DFT results

Formula  Space group  Functional  Remark  Result
tetragonal KMnOSe  P4/nmm, no. 129  DFT-PBEsol  not the ground state  cell volume 167.8 Å³; number of atoms in the cell 8; volume per atom 20.97 Å³
Sc2In2GaN5  Imm2  DFT-PBEsol  -  cell volume V (20 atoms) 229.3 Å³; volume per atom 11.47 Å³
PbFCl-type lanthanum oxychloride  -  B3LYP  -  cell volume V (Z = 2) 122.5 Å³
tetragonal KRb3Se2  P-4m2, no. 115  SCAN  -  conventional cell volume 250.6 Å³; number of formula units Z 1; volume per atom 41.77 Å³
tetragonal germanium diphosphide (GeP2)  P-421m, no. 113  DFT (LDA)  -  unit cell volume 113.8 Å³; number of formula units Z 2
orthorhombic Fe2PdSn  Cmcm, no. 63  DFT (r2SCAN)  -  volume of the unit cell 241.0 Å³; number of atoms in the cell 16; volume per atom 15.06 Å³
Sc2Tc3Ru  P63/mmc  DFT (r2SCAN)  -  unit cell volume 198.8 Å³; number of formula units Z 2; volume per atom 16.57 Å³
Al2Ca3O12Si3 garnet  -  DFT (r2SCAN)  -  volume of the unit cell 1659 Å³; number of formula units Z 8
tetragonal Pb2S4SeZn3  I-4m2, no. 119  DFT-PBEsol  -  unit cell volume (Z = 2) 491.4 Å³
ilmenite-type sodium bismuthate(V)  -  r2SCAN+rVV10  -  unit cell volume (hexagonal axes, Z = 6) 422.1 Å³
tetragonal GeSi3  P-4m2, no. 115  PET-OMat-S (machine-learned potential)  -  conventional cell volume 84.51 Å³; number of formula units Z 1; volume per atom 21.13 Å³
monoclinic Mn6MoSi3W2  C2/m, no. 12  hybrid DFT (HSE06)  -  conventional cell volume 282.6 Å³; number of atoms in the cell 24; volume per atom 11.78 Å³
In2CoF4  I4/mmm  PET-OMat-S (machine-learned potential)  -  unit cell volume 244.2 Å³; number of formula units Z 2
tetragonal Fe2Ni2PdPt  P4/mmm, no. 123  DFT (r2SCAN)  -  volume of the conventional unit cell (6 atoms) 76.42 Å³; volume per atom 12.74 Å³
indium(III) nitride (InN)  -  MACE-MPA-0 (machine-learned potential)  -  unit cell volume (Z = 2) 64.68 Å³
hexagonal CrGaMn2O5  P63/mmc, no. 194  PBE+U  -  unit cell volume 221.2 Å³; number of atoms in the cell 18; volume per atom 12.29 Å³
cubic Co3NTa3  Fd-3m, no. 227  DFT (r2SCAN)  -  volume of the unit cell 1424 Å³; number of formula units Z 16; volume per atom 12.71 Å³
cubic AgPdSr2  Fm-3m, no. 225  DFT-PBEsol  -  cell volume V (Z = 4) 420.7 Å³
Ba5CuAs3  P63/mcm  vdW-DF-cx  -  volume of the conventional unit cell 590.4 Å³; number of formula units Z 2
orthorhombic cesium lead tribromide (CsPbBr3)  Amm2, no. 38  DFT-PBEsol  -  cell volume V 785.1 Å³; number of atoms in the cell 20
SrLaAg2Sn2  P-3m1  DFT-PBEsol  -  unit cell volume (Z = 1) 159.2 Å³
CeAl2  Fd-3m  hybrid DFT (HSE06)  -  unit-cell volume (24 atoms) 526.6 Å³; volume per atom 21.94 Å³
trigonal Na2P2Th  P-3m1, no. 164  PBEsol+D4+SOC  -  unit cell volume (5 atoms) 117.9 Å³; volume per atom 23.57 Å³
rhombohedral AlGaP2  R3m, no. 160  DFT-PBEsol  -  volume of the unit cell (hexagonal axes) 243.2 Å³; number of atoms in the cell 12